Simulation summary

When NaO2Cl (Cmcm) is calculated with SevenNet-0 (machine-learned potential) (remark: doubtful: it relaxed to a cell whose proportions differ from the given one's by over 8%), the cell volume V (16 atoms) is 280.5 Å³ and the volume per atom is 17.53 Å³. When MnFe2Si (P42/mmc) is calculated with GGA-PBEsol, the cell volume V is 168.7 Å³ and the number of formula units Z is 4.